DFT results

| Crystal | Symmetry | Method | Intrinsic S at T = 900 K (DOS scattering model) [μV K⁻¹] |
|---|---|---|---|
| Zn2SnSiN4 | Pmn21 | r²SCAN+SOC | -877 |